stannite-type Cu2HgSnSe4
functional: r²SCAN+rVV10
unit cell volume: 388.6 Å³
number of formula units Z: 2

Na2MnInCl6 (space group R3)
functional: r²SCAN+U+rVV10
unit cell volume (hexagonal axes, 30 atoms): 727.2 Å³

CsNa2Bi (space group Pmmn)
functional: PET-MAD-S 1.6 (machine-learned potential)
cell volume: 323.2 Å³
number of formula units Z: 2

Y2Al3BN6 (space group P3m1)
functional: MACE-MPA-0 (machine-learned potential)
volume of the unit cell (Z = 1): 149.2 Å³
volume per atom: 12.43 Å³

AgMg5 (space group P-62m, No. 189)
functional: OFR2
volume of the unit cell: 120.3 Å³
number of formula units Z: 1

Sr2CuPdO4 (space group P4/mmm, No. 123)
functional: r²SCAN+U
volume of the unit cell: 109.0 Å³
number of atoms in the cell: 8

SrZn2CdGa (space group I4mm, No. 107)
functional: DFT (r2SCAN)
volume of the unit cell: 218.4 Å³
number of atoms in the cell: 10

SrMg2Bi2 (space group P-3m1, No. 164)
functional: DFT (r2SCAN)
unit cell volume: 160.0 Å³
number of formula units Z: 1

In2Se2S (space group R3m, No. 160)
functional: optB86b-vdW
unit cell volume (hexagonal axes, Z = 3): 394.8 Å³

Hf2Os2Ir4B (space group I4/mmm, No. 139)
functional: DFT (r2SCAN)
cell volume V (18 atoms): 260.3 Å³
volume per atom: 14.46 Å³

BaSrI2Br2 (space group Pmn21, No. 31)
functional: DFT-PBEsol
unit-cell volume: 407.4 Å³
number of atoms in the cell: 12

RbAg2Te2 (space group P21/m, No. 11)
functional: r²SCAN+rVV10
unit cell volume: 285.0 Å³
number of atoms in the cell: 10

B3NPAs (space group Cm)
functional: DFT-PBEsol
cell volume V (Z = 4): 247.4 Å³
volume per atom: 10.31 Å³

Ga4GeSb2Te (space group I-42m, No. 121)
functional: r²SCAN+rVV10
unit cell volume (16 atoms): 437.9 Å³

Hg2MgZn3S6 (space group Cm, No. 8)
functional: DFT (r2SCAN)
cell volume: 530.7 Å³
number of atoms in the cell: 24

Sc2In (space group P-62m, No. 189)
functional: DFT (r2SCAN)
volume of the unit cell (9 atoms): 212.7 Å³
volume per atom: 23.63 Å³